NiCuAl2 (space group P4/mmm)
functional: r2SCAN
E$_{hull}$: 19 meV/atom
cohesive energy of the solid: 4.40 eV atom⁻¹
density of states at the Fermi level: 0.22 per eV per atom
bare Sommerfeld coefficient: 2.04 mJ/(mol K²)
density: 5.96 g/cc

FeZr$_{4}$N$_{2}$ (space group Cmcm)
functional: r2SCAN
E$_{hull}$: 46 meV/atom
cohesive energy of the solid: 6.45 eV atom⁻¹
density of states at the Fermi level: 0.42 per eV per atom
bare Sommerfeld coefficient: 6.86 mJ/(mol K²)
density: 7.03 g/cc

GaSc (space group Pm$\bar{3}$m)
functional: r2SCAN
E$_{hull}$: 52 meV/atom
cohesive energy of the solid: 4.07 eV atom⁻¹
density of states at the Fermi level: 0.39 per eV per atom
bare Sommerfeld coefficient: 1.86 mJ/(mol K²)
density: 5.11 g/cc

Ni$_{3}$Cr$_{2}$B$_{6}$ (space group Amm2)
functional: r2SCAN
E$_{hull}$: 36 meV/atom
cohesive energy of the solid: 5.57 eV atom⁻¹
density of states at the Fermi level: 0.47 per eV per atom
bare Sommerfeld coefficient: 12.1 mJ/(mol K²)
density: 6.63 g/cc